Formula; Symmetry; System; Theory; Remark; Result
Ca1 S4 Y2; Pnma; lithium atom occupying a calcium lattice site (Li_Ca), in the growth that favours it most; r2SCAN with HSE06 band edges; further charges may be stable; "formation energy with Fermi level at valence band top (charge +3) 0.60 eV; formation energy with Fermi level at valence band top (charge +1) 1.15 eV; formation energy with Fermi level at valence band top (charge -1) 1.75 eV"
Ag1 Ba2 Bi1 O6; Fm-3m; neutral oxygen vacancy (V_O); r²SCAN; -; change of the net moment by a vacancy 0.00 μB
orthorhombic zinc silicon nitride (100)/2H-AgAlO2 (11-20) stack, coincidence cell 2; -; -; r2SCAN+rVV10; -; "work of separation 2.27 J/m²; shortest distance across 1.68 Å; interface dipole 0.758 eV"
Mn2 O14 P4 Si1; C2/c; at 600 K; r2SCAN+U; -; "frequency below which heat is carried (50%) 68 cm-1; frequency below which heat is carried (90%) 607 cm-1"
molysite (FeCl3); R-3; (10-17) surface, ending in Cl over Cl and Fe, from the bulk band edges; HSE; -; surface electron affinity 5.78 eV
Ge1 O8 Ti1 Zr2; P2; palladium atom occupying a germanium lattice site (Pd_Ge), 1 in 4; MACE-MPA-0 (machine-learned potential); -; substitution energy 4.53 eV
Mg6 Ni1 Rh5; Immm; -; r²SCAN; -; "reflectance (450 nm) 54 %; reflectance (550 nm) 58 %; reflectance (633 nm) 59 %; reflectance (650 nm) 60 %"
Li12 N6 U1; R-3; -; r²SCAN; -; "mean Bader basin volume (Li) 3.4 Å³; mean Bader basin volume (U) 15.2 Å³; mean Bader basin volume (N) 24.0 Å³"
BaFeIrO6; P312; -; r2SCAN+U; -; states at Fermi level with spin-orbit coupling 0.16 per eV per atom
Ca8Y; I4/mmm; -; the RPA on formation and cohesion (on r2SCAN's orbitals); -; "cohesive energy by the RPA 1.80 eV per atom; formation energy by the RPA 0.06 eV per atom"
Ag1 Cu2 Se4 V1; P-42m; holes; r2SCAN+SOC; The undoped crystal's own electrons and holes change the coefficient by 10 μV/K or more up to 10¹⁹ per cm³ at 900 K, and the second set's often at heavier doping and lower temperature too. Those values hang on the gap, and on giving electrons and holes the same relaxation time. r2SCAN usually makes a gap too narrow. HSE06 gives these bands a gap of 1.59 eV; "Seebeck coefficient at 600 K (doping 1e+18 per cm³) 647 μV/K; Seebeck coefficient at 600 K (doping 1e+19 per cm³) 453 μV/K; Seebeck coefficient at 600 K (doping 1e+20 per cm³) 262 μV/K; Seebeck coefficient at 600 K (doping 1e+21 per cm³) 105 μV/K"
In1 Ni2 Sc2; P4/mbm; -; r²SCAN; -; "quadrupole coupling size (Ni) 28.0 MHz; highest NQR line (Ni) 14.2 MHz; field gradient Vzz (In) 13.1 ×10²¹ V/m²; field gradient's asymmetry (In) 0.00; quadrupole coupling size (In) 245 MHz; highest NQR line (In) 40.9 MHz"